1. tetragonal Zn₄Ni₁₅Cr [P4/mmm, #123]: DFT-r2SCAN site-resolved magnetic moment (Cr) -2.34 μ_B
2. hexagonal GaNiTa [P6̄2m, #189]: DFT-r2SCAN formation energy from the elements -0.35 eV/atom
3. Nd3NbO7 [Pnma]: DFT-r2SCAN electric field gradient (EFG) V_zz at niobium nuclei 6.29 ×10²¹ V/m², asymmetry parameter η of the Nb EFG tensor 0.59, absolute value of the nuclear quadrupole coupling constant of niobium 48.6 MHz, highest-frequency Nb NQR line 7.88 MHz
4. tetragonal CrMoTa₂ [P4/mmm, #123]: DFT-r2SCAN electric field gradient (EFG) V_zz at molybdenum nuclei 0.27 ×10²¹ V/m², asymmetry parameter η of the Mo EFG tensor 0.00, absolute value of the nuclear quadrupole coupling constant of molybdenum 0.144 MHz, highest-frequency Mo NQR line 0.043 MHz, electric field gradient (EFG) V_zz at chromium nuclei -1.04 ×10²¹ V/m², asymmetry parameter η of the Cr EFG tensor 0.00
5. cubic PtTiSi [F4̄3m, #216]: DFT-r2SCAN average volume per atom 16.9 Å3/atom
6. LuCuIn [P-62m]: DFT-r2SCAN elastic constant C11 157 GPa, elastic constant C12 41.8 GPa, elastic constant C13 78.3 GPa, elastic constant C33 102 GPa, elastic constant C44 77.4 GPa
7. alpha-gallium(III) nitride, Li-Li pair (Liᵢ–Li(Ga)): DFT-HSE06 defect magnetic moment μ in the q = +1 state 2 μ_B, defect magnetic moment μ in the q = 0 state 1 μ_B, defect magnetic moment μ in the q = -1 state 0 μ_B
8. BaHgPdF6 [C2]: DFT-r2SCAN hull distance 29 meV/atom, cohesive energy (E_coh) 3.71 eV/atom, density 6.07 g/cm³, formation energy E_f calculated with spin–orbit coupling (SOC) -2.388 eV/atom
9. tetragonal Al₂GeS [I4̄2d, #122], neutral S-site vacancy: r2SCAN+rVV10 with the RPA's correction RPA-corrected sulfur vacancy formation energy 4.41 eV
10. tetragonal Fe₂USi₂ [I4/mmm, #139], +2.25% biaxial strain in the (001) plane: TM average DOS within approximately ±0.2 eV of the Fermi level 0.756 states/eV per atom, spin polarisation of the electronic states near the Fermi level 36.40 %, maximum local spin moment 1.708 μ_B
11. monoclinic CrGaNa₂O₄ [P2/m, #10]: r2SCAN+U formation energy from the elements -2.19 eV/atom
12. Ti3TaMn4 [Pmmm]: DFT-r2SCAN elastic constant C11 273 GPa, elastic constant C12 59.8 GPa, elastic constant C13 65.1 GPa, elastic constant C22 240 GPa, elastic constant C23 115 GPa, elastic constant C33 244 GPa
13. orthorhombic AgTbAs₂ [Pnma, #62], (001)-oriented surface, top layer As, then TbAgAs: DFT-r2SCAN workfunction 3.99 eV
14. orthorhombic PtBa₃S₂ [Immm, #71]: r2SCAN+rVV10 shifted to the HSE06 gap refractive index along the a axis at 589 nm 2.80, refractive index n along [010] at λ = 589 nm 2.94, c-axis refractive index at 589 nm 2.79
15. tetragonal ZnPdCaSi₂ [I4̄m2, #119]: DFT-r2SCAN elastic constant C11 171 GPa, elastic constant C12 45.0 GPa, elastic constant C13 71.7 GPa, elastic constant C33 193 GPa, elastic constant C44 60.4 GPa, elastic constant C66 38.6 GPa
16. monoclinic Al₁₁MnY [C2/m, #12]: DFT-r2SCAN normalized volume derivative of the magnetic moment, (V/M)(dM/dV) 2.18, incompressibility K 86.1 GPa
17. orthorhombic GaMn₆LaGe₅ [Amm2, #38]: DFT-r2SCAN elastic constant C44 52.6 GPa, elastic constant C55 52.5 GPa, elastic constant C66 67.0 GPa
18. orthorhombic RuLa₃Ca₂ [Immm, #71]: DFT-r2SCAN absolute value of the nuclear quadrupole coupling constant of ruthenium 14.6 MHz, highest-frequency Ru NQR line 4.37 MHz
19. orthorhombic cesium tetrathioarsenate [Pnma, #62], S self-interstitial: r2SCAN+rVV10 with HSE06 band edges unpaired-spin count for q = +2 0.00, unpaired-spin count for q = +1 1, unpaired-spin count for q = 0 0.00, unpaired-spin count for q = -1 1, unpaired-spin count for q = -2 0.00
20. diamond-cubic germanium, F substitutional: r2SCAN with HSE06 band edges (remark: further charges may be stable) unpaired-spin count for q = +1 0.00, unpaired-spin count for q = -1 0.00, unpaired-spin count for q = -2 1, unpaired-spin count for q = -3 0.00
21. tetragonal ZnAu₃Ag₂ [P4/mmm, #123]: PET-OMat-S (machine-learned potential) formation energy from the elements -0.13 eV/atom
22. rhombohedral AlGaF₆ [R3̄, #148], (112̄0)-oriented surface, top layer half a plane of F, then half a plane of F and F, from the bulk band edges: DFT-HSE06 surface ionization potential (IP) 13.74 eV
23. tetragonal Al₂Ga₂Y [I4/mmm, #139]: DFT-r2SCAN width of the hyperbolic region 0.00 eV, ⟨ε_2^inter⟩ (800–2500 nm) 34
24. monoclinic NbTe₄I [P2₁/c, #14]: r2SCAN+rVV10 ⟨q_Bader⟩(Nb) 1.23 e, ⟨q_Bader⟩(Te) -0.20 e, ⟨q_Bader⟩(I) -0.43 e